DFT results

cubic Br₆Cs₂Sn / PBEsol / highest Γ-point phonon frequency of the simulation cell: 205.9 1/cm
B3 MgTe / PBEsol / highest Γ-point phonon frequency of the simulation cell: 237.7 1/cm
hexagonal AgC₂Na in P6̄m2, #187 / PET-OMat-S+D3(BJ) (machine-learned potential) / highest Γ-point phonon frequency of the simulation cell: 1978 1/cm
monoclinic LaSi₂SrZn₂ in C2/m, #12 / PET-OMat-S (machine-learned potential) / highest Γ-point phonon frequency of the simulation cell: 305.2 1/cm
orthorhombic CsPt₂Rb₃Sb₄ in Amm2, #38 / PET-OMat-S (machine-learned potential) / highest Γ-point phonon frequency of the simulation cell: 208.7 1/cm
RaSrPd2O6 in P3m1 / r²SCAN / highest Γ-point phonon frequency of the simulation cell: 617.0 1/cm
monoclinic BTa₂Zr in C2/m, #12 / PET-MAD-S 1.6 (machine-learned potential) / highest Γ-point phonon frequency of the simulation cell: 710.0 1/cm
triclinic As₃Mn₂P₅ in P1, #1 / r²SCAN / highest Γ-point phonon frequency of the simulation cell: 462.8 1/cm / mixing energy relative to MnP₄ and MnAs₄ in the P1̄ structure: 55.98 meV/atom
Ba6ScAl3O12 in Amm2 / rigid-ion Morse (force field) / highest Γ-point phonon frequency of the simulation cell: 767.6 1/cm
tetragonal Co₂PdY₃ in P4/mmm, #123 / SevenNet-0 (machine-learned potential) / highest Γ-point phonon frequency of the simulation cell: 184.0 1/cm
Cs2AgCuTe2 in Amm2 / PBEsol / highest Γ-point phonon frequency of the simulation cell: 182.5 1/cm